Simulation summary

Crystal  Symmetry  Theory  Result
Ni3V2Se8  Pbam  r2SCAN  number of electrons in occupied 3d states per Ni atom 8.7; VBM-referenced center of mass of the occupied Ni 3d partial DOS -1.97 eV; number of electrons in occupied 3d states per V atom 3.9; VBM-referenced center of mass of the occupied V 3d partial DOS -2.18 eV; number of electrons in occupied 4p states per Se atom 4.4; VBM-referenced center of mass of the occupied Se 4p partial DOS -3.23 eV
SnLa₂O₂  I4/mmm  r2SCAN  number of electrons in occupied 5d states per La atom 1.3; DOS-weighted average of E − EF over occupied La 5d states -3.55 eV; number of electrons in occupied 4f states per La atom 0.2; DOS-weighted average of E − EF over occupied La 4f states -3.02 eV; number of electrons in occupied 5s states per Sn atom 1.6; DOS-weighted average of E − EF over occupied Sn 5s states -6.30 eV
Sr2NiIn2Sn4  I4/mmm  r2SCAN  number of electrons in occupied 3d states per Ni atom 9.0; DOS-weighted average of E − EF over occupied Ni 3d states -1.98 eV; number of electrons in occupied 5s states per In atom 1.4; DOS-weighted average of E − EF over occupied In 5s states -5.29 eV; number of electrons in occupied 5p states per In atom 2.1; DOS-weighted average of E − EF over occupied In 5p states -3.19 eV
Sr4GeBr4  C2/m  r²SCAN+rVV10  number of electrons in occupied 4s states per Ge atom 1.7; VBM-referenced center of mass of the occupied Ge 4s partial DOS -7.25 eV; number of electrons in occupied 4p states per Ge atom 4.6; VBM-referenced center of mass of the occupied Ge 4p partial DOS -0.88 eV; number of electrons in occupied 4p states per Br atom 5.7; VBM-referenced center of mass of the occupied Br 4p partial DOS -5.44 eV
CdSb₂F₁₂  P-1  r²SCAN+rVV10  number of electrons in occupied 4d states per Cd atom 10; VBM-referenced center of mass of the occupied Cd 4d partial DOS -4.40 eV; number of electrons in occupied 5s states per Sb atom 0.6; VBM-referenced center of mass of the occupied Sb 5s partial DOS -6.80 eV; number of electrons in occupied 5p states per Sb atom 0.8; VBM-referenced center of mass of the occupied Sb 5p partial DOS -3.36 eV
Zn₅Rh₄Ge  C2/m  r2SCAN  number of electrons in occupied 4d states per Rh atom 8.7; DOS-weighted average of E − EF over occupied Rh 4d states -2.50 eV; number of electrons in occupied 3d states per Zn atom 10; DOS-weighted average of E − EF over occupied Zn 3d states -7.41 eV; number of electrons in occupied 4s states per Ge atom 1.4; DOS-weighted average of E − EF over occupied Ge 4s states -9.87 eV
Sn₂InAuBa  I4mm  r2SCAN  number of electrons in occupied 5p states per In atom 2.4; DOS-weighted average of E − EF over occupied In 5p states -3.09 eV; number of electrons in occupied 5s states per Sn atom 1.6; DOS-weighted average of E − EF over occupied Sn 5s states -7.10 eV; number of electrons in occupied 5p states per Sn atom 2.9; DOS-weighted average of E − EF over occupied Sn 5p states -2.88 eV
SnIn₅Ca₂  Pbam  r2SCAN  number of electrons in occupied 5s states per In atom 1.3; DOS-weighted average of E − EF over occupied In 5s states -5.07 eV; number of electrons in occupied 5p states per In atom 2.1; DOS-weighted average of E − EF over occupied In 5p states -2.86 eV; number of electrons in occupied 5s states per Sn atom 1.6; DOS-weighted average of E − EF over occupied Sn 5s states -6.92 eV